First-principles data

Calculations on Ca₄In₆O₁₃ in Iba2, orthorhombic with DFT-HSE06 yield a magnetic moment per formula unit of 0.00 μB.
With r2SCAN+D3(BJ), we obtain for VPt₂SSe₅ in P3m1, trigonal (remark: another spin order may be lower) a magnetic moment per formula unit of 1.31 μB.
With DFT-r2SCAN, we obtain for CrPd₅Bi in P4/mmm, tetragonal a magnetic moment per formula unit of 0.00 μB.
With DFT-r2SCAN, we obtain for MgTiCu2 in P4/mmm a total magnetic moment of 0.59 μB per formula unit.
Calculations on Ca2NiO2Br2 in I4/mmm with r2SCAN+rVV10 yield a total magnetic moment per formula unit of 0.00 μB.
With DFT-r2SCAN, we obtain for Ni₂AuAgF₇ in Imma, orthorhombic a total spin moment of 0.31 μB/formula unit.
Calculations on NiTeSe in Pmn2₁, orthorhombic with r2SCAN+D4 yield a total spin moment per formula unit of 0.00 μB.
With DFT-r2SCAN, we obtain for Dy₆Ni₂Ga in Immm, orthorhombic (remark: 4f moments left out) a net magnetic moment of 0.00 μB/formula unit.
Calculations on LaCo2Al in R-3m with HSE12s (remark: other calculations of this phase find no net moment) yield a magnetic moment of 3.79 μB per formula unit.
With rev-vdW-DF2, we obtain for Ta₄SeS in P4mm, tetragonal a total spin moment per formula unit of 0.00 μB.
With DFT-HSE06, we obtain for N-phase sodium metaniobate a net moment per formula unit of 0.00 μB.
Calculations on CoPtAl₂ in P2₁, monoclinic with DFT-PBEsol (remark: another spin order may be lower) yield a magnetic moment per formula unit of 0.64 μB.
With AM05, we obtain for Co₂PdPt₅ in I4/mmm, tetragonal (remark: another spin order may be lower) a net magnetic moment of 5.90 μB/formula unit.
With DFT-r2SCAN, we obtain for SrBePF in P4/nmm, tetragonal a magnetic moment of 0.00 μB per formula unit.
Calculations on La₃SnN in Pm3̄m, cubic with r2SCAN+rVV10 yield a magnetic moment per formula unit of 0.00 μB.
With DFT-r2SCAN, we obtain for V5Si3 in I4/mcm a net moment per formula unit of 0.00 μB.